Within r2SCAN, Hf2TiPt9 (space group P-3m1) is found to have a formation energy per atom of -1.1 eV atom⁻¹.
Within r2SCAN, CeAu4Si2 (space group Cmmm) is found to have a net magnetization of 0.1 Bohr magnetons per atom.
Within r2SCAN, Rb$_2$CdSnCl$_6$ (space group R$\bar{3}$) is found to have a m$_h$* (harmonic average over directions) of 0.758 m₀.
La$_2$Sc$_2$Ge$_2$C (space group I4/mmm) was studied in r2SCAN, where its volume-normalised absorption cross-section of a small spherical particle in water over 400–700 nm equals 16 μm²/μm³ and its volume-normalised absorption cross-section of a small spherical particle in water over 700–1350 nm equals 4.6 μm²/μm³.
MgGa$_4$ (space group Imma) was studied in r2SCAN, where its 11 component of the elastic stiffness tensor in Voigt notation equals 81.8 GPa, its 12 component of the elastic stiffness tensor in Voigt notation equals 45.2 GPa, its 13 component of the elastic stiffness tensor in Voigt notation equals 50.4 GPa, its 22 component of the elastic stiffness tensor in Voigt notation equals 90.3 GPa, its 23 component of the elastic stiffness tensor in Voigt notation equals 51.0 GPa and its 33 component of the elastic stiffness tensor in Voigt notation equals 61.7 GPa.
Within r2SCAN+U, MgMn$_2$Fe$_2$(PO$_4$)$_4$ (space group P1) is found to have a hole mass along an axis tilted 5° from [1$\bar{1}$0] of 38 m₀.
Fe$_4$AuGeC$_2$ (space group P$\bar{6}$m2) was studied in SevenNet-0 (machine-learned potential), where its softest optical mode frequency at q = 0 (negative if unstable) equals 49.22 cm⁻¹.
La$_2$AuGe$_3$ (space group C2/m) was studied in r2SCAN, where its plasma frequency ω$_p$ equals 2.58 eV, its root-mean-square Fermi velocity equals 3.47 ×10⁵ m/s, its ρ·λ equals 27.7 ×10⁻¹⁶ Ω m², its minimum plasma energy ħω_p equals 2.27 eV, its highest plasma frequency ω$_p$ in any direction equals 2.92 eV and its resistivity–mean free path product along the best axis equals 22.1 ×10⁻¹⁶ Ω m².
Within TM, Ti$_5$Ru (space group Cmmm) (uniaxial strain ε = +3% along [100]) is found to have an electronic density of states near the Fermi level (within about 0.2 eV) of 1.236 states/eV per atom.
Li$_4$Zr$_3$S$_8$ (space group R$\bar{3}$m) was studied in r2SCAN, where its total (electronic + ionic) dielectric constant equals 36.
RbIn3Br6 (space group P21/c) was studied in r2SCAN+rVV10, where its average QTAIM charge of Rb equals 0.85 e, its average QTAIM charge of In equals 1.00 e and its average QTAIM charge of Br equals -0.64 e.
monoclinic AlAg2Cl6 (space group C2/c, No. 15) was studied in r2SCAN+rVV10, where its plasma frequency ω$_p$ equals 2.05 eV, its root-mean-square Fermi velocity equals 3.44 ×10⁵ m/s, its ρ·λ equals 40.8 ×10⁻¹⁶ Ω m², its minimum plasma energy ħω_p equals 0.21 eV, its highest plasma frequency ω$_p$ in any direction equals 3.53 eV and its resistivity–mean free path product along the best axis equals 13.7 ×10⁻¹⁶ Ω m².
Within r2SCAN, Fr$_2$AmTe$_3$O$_{12}$ (space group R$\bar{3}$m) is found to have an E_above_hull of 0.0 meV per atom, a density ρ of 7.12 g/cm3 and a ΔH$_f$ (incl. SOC) of -1.641 eV atom⁻¹.
Rb$_3$Hg$_2$Cl$_2$F$_5$ (space group I4/mmm) was studied in HSE06, where its theoretical minimum vertical gap between the valence and conduction bands equals 4.08 eV, its theoretical fundamental gap including spin–orbit effects equals 2.92 eV and its theoretical lowest direct bandgap including spin-orbit interaction equals 4.01 eV.
Within HSE12s, InGa$_5$BP$_7$ (space group R3m) is found to have a theoretical minimum direct band gap of 0.699 eV and a m$_h$* (harmonic average over directions) of 0.346 m₀.
K$_2$Mn$_2$C$_{12}$O$_{12}$·2H$_2$O (space group P2$_1$/c) was studied in r2SCAN+rVV10, where its n-type DOS effective mass equals 13 m₀, its conduction-band effective DOS at room temperature equals 1.1e+21 per cm³, its CB1–CB2 separation within the CBM spin channel equals 0.00 eV, its density of states effective mass of holes equals 23 m₀, its effective valence band density of states (300 K) equals 2.8e+21 per cm³ and its VB1–VB2 splitting in the spin channel of the VBM equals 0.00 eV.
Cu$_2$Ga$_2$TeSe$_3$ (space group C2) was studied in r2SCAN with spin–orbit coupling, where its SOC-induced split-off energy of the valence band equals 0.24 eV, its magnitude of the valence-band spin splitting equals 7 meV, its spin-splitting parameter α of the valence band equals 0.48 eV Å, its magnitude of the conduction-band spin splitting equals 3 meV and its spin-splitting parameter α of the conduction band equals 0.47 eV Å.
ZnRh$_2$Ga (space group Fm$\bar{3}$m) was studied in MACE-MPA-0 (machine-learned potential), where its softest optical mode frequency at q = 0 (negative if unstable) equals 175.3 cm⁻¹.
Within r2SCAN+rVV10, Fm-3m Ir(111) on P21/c MoO2(010) is found to have an ideal work of separation (W$_{sep}$) of 2.46 J/m^2, a minimum distance across the interface d$_{min}$ of 2.00 Å and a contact potential across the interface of -0.57 eV.
Within r2SCAN, Al$_6$PAs$_2$Sb$_3$ (space group P3m1) (+1.5% (0001) biaxial strain) is found to have a softest optical mode frequency at q = 0 (negative if unstable) of 37.70 cm⁻¹, a κ$_l$,avg (300 K) of 26.37 W m-1 K-1, a lattice thermal conductivity κ$_⊥$ (normal to c) at room temperature of 32.21 W m-1 K-1 and an isotopically pure lattice thermal conductivity κ$_{pure}$ at room temperature, averaged over x, y and z of 26.78 W m-1 K-1.
N-type conduction in tetragonal NdVO$_4$ was studied in HSE06, where its Seebeck coefficient at 600 K and a carrier concentration of 1e+18 cm⁻³ equals -590 μV/K, its Seebeck coefficient at 600 K and a carrier concentration of 1e+19 cm⁻³ equals -393 μV/K, its Seebeck coefficient at 600 K and a carrier concentration of 1e+20 cm⁻³ equals -203 μV/K and its Seebeck coefficient at 600 K and a carrier concentration of 1e+21 cm⁻³ equals -65 μV/K.
Within PET-MAD-S 1.6 (machine-learned potential), CsTlTiF$_6$ (space group P312) is found to have a softest optical mode frequency at q = 0 (negative if unstable) of -44.39 cm⁻¹.
Within HISS, the (100) surface plane of PtNi$_2$Cu$_5$ (space group I4/mmm) (7.2 Å thin film) is found to have a workfunction of 4.7 eV.
Mg$_2$HgBN$_3$ (space group I4/mmm) was studied in PET-OMAD-S (machine-learned potential) (remark: without LO-TO splitting), where its highest-frequency Γ mode without LO–TO splitting equals 1689 cm⁻¹.
Ca3LaRhO6 (space group R-3c) was studied in HSE06, where its theoretical minimum vertical gap between the valence and conduction bands equals 3.85 eV and its theoretical fundamental gap including spin–orbit effects equals 3.79 eV.
Within r2SCAN, MnRuCoGa (space group R3m) (remark: doubtful) is found to have a V/N of 13 Å³/atom.
HfTi$_2$Te$_4$ (space group C2/m) was studied in r2SCAN+rVV10, where its DOS at the Fermi level equals 0.40 per eV per atom.
Y$_2$Mo$_4$Si$_3$C$_3$ (space group C2/c) was studied in r2SCAN, where its principal component of the electric field gradient at the yttrium site equals -2.19 ×10²¹ V/m² and its Y quadrupolar asymmetry parameter η$_Q$ equals 0.95.
Within r2SCAN, Cu$_4$SiP$_8$ (space group I4$_1$/a) (for T = 300 K) is found to have a 50% thermal conductivity accumulation frequency at 100 nm grain size of 61 cm⁻¹ and a 90% thermal conductivity accumulation frequency at 100 nm grain size of 248 cm⁻¹.
CrRh (space group C2/m) was studied in r2SCAN, where its principal component of the electric field gradient at the chromium site equals 1.38 ×10²¹ V/m², its Cr quadrupolar asymmetry parameter η$_Q$ equals 0.90, its absolute value of the nuclear quadrupole coupling constant of chromium equals 5.02 MHz, its Cr NQR frequency ν$_{NQR}$ (highest line) equals 2.82 MHz, its principal component of the electric field gradient at the rhodium site equals 3.04 ×10²¹ V/m² and its Rh quadrupolar asymmetry parameter η$_Q$ equals 0.75.
MnFe$_{14}$Zn (space group Cmmm) was studied in r2SCAN, where its average QTAIM charge of Mn equals 0.26 e, its average QTAIM charge of Fe equals -0.01 e and its average QTAIM charge of Zn equals -0.13 e.
Within r2SCAN, the 193Ir Mössbauer spectrum of Y$_2$Ir$_3$Pd$_2$B$_4$ (space group Fmmm) is found to have an average Mössbauer isomer shift (IS) referenced to iridium metal of 0.80 mm/s.